Computed values

Calculations on Ba on Rb's site in Rb2Na3ReO6 (C2/m) with r2SCAN with HSE06 band edges (remark: further charges may be stable) yield a unpaired electrons (charge +1) of 0.00 and a unpaired electrons (charge 0) of 1.

Calculations on Al2AsSb (Pmn21) (at 4.5 GPa) with DFT-PBEsol yield a theoretical smallest direct gap of 0.621 eV.

Calculations on CrRbS2O8 (P-3, #147) (+2.4% [0001]/[1-100] shear strain) with DFT-HSE06 (remark: doubtful) yield a hole mass (harmonic mean over directions) of 5.589 m_e.

With DFT-PBEsol, we obtain for Ir4MnGd2As3 (P-4m2, #115) a lowest optical phonon at the zone centre (negative if imaginary) of 59.46 cm⁻¹.

With DFT-r2SCAN, we obtain for C15 TaV2 (Fd-3m) a colour CIELAB (L*) of 84, a colour CIELAB (a*) of -1, a colour CIELAB (b*) of -1 and a colour CIELAB (C*) of 1.

With B3PW91, we obtain for Ti substituting for Cr in MgCr2Te4 (I41/amd) (1 in 8) a theoretical widest gap near the Fermi level of 0.960 eV, a theoretical gap between filled and empty levels of 0.960 eV, a net spin moment of the cell of 22 μB and a largest spin moment on one atom of 3.252 μB.

With DFT-HSE06, we obtain for In2Na2OSe3 (C2, #5) a theoretical smallest direct gap of 2.212 eV, a shear modulus (Hill average) of 10.70 GPa, a Young's modulus (Hill average) of 28.83 GPa, a Poisson's ratio (Hill average) of 0.348, a longitudinal speed of sound in a polycrystal of 3.294 km/s and a transverse speed of sound in a polycrystal of 1.591 km/s.

Calculations on B19 RhMo with DFT-r2SCAN yield a lowest optical phonon at the zone centre (negative if imaginary) of 42.07 cm⁻¹.

Calculations on ordered In1.5Al0.5NAs (C2, #5) with DFT-HSE06 yield a theoretical band gap of 0.6 eV.

With DFT-PBEsol, we obtain for iron replacing copper in CuNi4Ti (F-43m, #216) (1 out of 4) a density of states within about 0.4 eV of the Fermi level of 0.887 states/eV per atom, a spin polarisation near the Fermi level of -21.74 %, a net spin moment of the cell of 3.65 μB and a largest spin moment on one atom of 2.822 μB.

Calculations on MgBa2B6O12 (R-3, #148) with DFT-r2SCAN yield a mean electron effective mass of 0.56 m_e.

Calculations on the (10-11) surface of L11 PtAg (R-3m) (ending in Pt over Ag and, on the other side, ending in Ag over Pt) with DFT-r2SCAN yield a mean surface energy of 1.63 J/m² and a mean tensile surface stress averaged over directions of 1.1 N/m.

Calculations on CeK2Br2Cl4 (C2/m, #12) with r2SCAN+rVV10 yield a theoretical band gap of 1.8 eV.

Calculations on Cr2Ru5Ir (Amm2) with DFT-r2SCAN yield a mean Bader charge (Cr) of 0.92 e, a mean Bader charge (Ru) of -0.22 e and a mean Bader charge (Ir) of -0.75 e.

With DFT-r2SCAN, we obtain for Mn6CoIr (Amm2) a density of 8.87 g/cm³.

With DFT-r2SCAN, we obtain for Sr2Pd4In3Sn (P-4m2) a states at Fermi level with spin-orbit coupling of 0.45 per eV per atom.

Calculations on NiNbAs2 (P6_3/mmc, #194) (without spin polarization) with r2SCAN+rVV10 yield a density of 8.00 g/cm³, a cohesive energy of 5.02 eV/atom and a states at Fermi level of 0.422 per eV per atom.

With DFT-r2SCAN, we obtain for ordered Mg0.5Hg0.5 (Pm-3m, #221) an interband ε2 (0.5 eV) of 138, an interband ε2 (0.75 eV) of 27, an interband ε2 (1 eV) of 10, an interband ε2 (1.25 eV) of 5.1, an interband ε2 (1.5 eV) of 4.5 and an interband ε2 (2 eV) of 4.5.

With DFT-HSE06, we obtain for the carbon interstitial in amorphous AlO (atomic ratio Al:O = 40:60) (site-averaged) (remark: this method failed its lab check; a learned potential made the glass) an effective correlation energy U (charge +2) of 3.12 eV, an effective correlation energy U (charge +1) of -0.54 eV, an effective correlation energy U (charge 0) of 0.88 eV, an effective correlation energy U (charge -1) of 0.33 eV and an effective correlation energy U (charge -2) of 0.28 eV.

Calculations on Mo2NdTlO8 (P4/nnc, #126) with DFT-r2SCAN yield a mean phonon frequency (Tl) of 37 cm-1, a mean phonon frequency (Nd) of 135 cm-1, a mean phonon frequency (Mo) of 291 cm-1 and a mean phonon frequency (O) of 425 cm-1.

With r2SCAN+rVV10, we obtain for amorphous La47Hf30Al23 oxide (remark: a learned potential made the glass) an electronic dielectric constant of 3.96 and a static dielectric constant of 20.8.

Calculations on SrCdCu2As2 (P-3m1) with PET-OMat-S (machine-learned potential) yield a volume of 20 Å³/atom.

With DFT-r2SCAN, we obtain for WTiZnO6 (P-31c, #163) a bulk over shear modulus of 2.43, a longitudinal sound speed of 6.02 km/s, a transverse sound speed of 3.10 km/s, a mean sound speed of 3.48 km/s, a Debye temperature of 467 K and a minimum lattice thermal conductivity of 1.4 W/(m K).

Calculations on Hf3Ni3Sb4 (I-43d) with Boltzmann equation in r2SCAN yield a mean width of the phonons, as a share of their frequency, at 300 K by the Boltzmann equation in r2SCAN of 1.10 %.